Calculated properties

NbP2 (C2/m) by DFT (PBEsol) -> unit-cell volume (Z = 4) 187.2 Å³, volume per atom 15.60 Å³
CrCo2Ni9 (P4/mmm) by MACE-MPA-0 (machine-learned potential) -> unit cell volume 132.8 Å³, number of formula units Z 1
HfTaSe2Te2 (P-3m1) by SCAN+rVV10 -> unit cell volume 155.6 Å³, number of atoms in the cell 6
KAlSb (C2/m, #12) by DFT (PBEsol) -> cell volume 386.3 Å³, number of atoms in the cell 12, volume per atom 32.19 Å³